Calculated properties

Fe<sub>2</sub>NbO<sub>6</sub>Sc [P1] by r2SCAN+U => lesser of the donor's d share of the valence edge and the acceptor's d share of the conduction edge 60 %
BeMnO<sub>4</sub>Ti [Imma] by r2SCAN+U => lesser of the donor's d share of the valence edge and the acceptor's d share of the conduction edge 48 %